Simulation summary

crystal, space group, functional, F 2p PDOS per atom integrated over occupied states, barycentre of the filled part of the F 2p band referenced to the Fermi energy [eV]
La2NF2, P-3m1, r2SCAN+rVV10, 5.4, -7.77